## CaMo0.5Fe0.5O3 (Pnma), disordered solid solution
r²SCAN+U results
⟨dNN(Mo–O)⟩: 1.97 Å
⟨dNN(Fe–O)⟩: 2.03 Å

## Hf0.367Ti0.633S3 (P21/m), disordered solid solution
r²SCAN+rVV10 results
⟨dNN(Hf–S)⟩: 2.61 Å
⟨dNN(Ti–S)⟩: 2.53 Å

## Gd0.75Y0.25TaO4 (C2/c), disordered solid solution
r²SCAN results
⟨dNN(Gd–O)⟩: 2.40 Å
⟨dNN(Y–O)⟩: 2.37 Å